First-principles data

formula & symmetry & functional & energy of formation [eV per atom] \\
\hline
Ti₁₀Mo₃Al₇ & No. 166 & GGA-PBE & -0.3 \\
MgIrGa & No. 62 & r²SCAN & -0.4 \\
Cs₄K₂Ni₂O₇ & No. 12 & r²SCAN & -1.2 \\
Na₂HgSnSe₄ & No. 31 & r²SCAN & -0.7 \\
La₃InO₆ & No. 36 & r²SCAN & -3.2 \\
Zr₂BN & No. 63 & r²SCAN & -1.4 \\
NaMnO2 & Pnma & r²SCAN+U+rVV10 & -2.0 \\
PrMgIn₆ & No. 225 & r²SCAN+rVV10 & -0.3 \\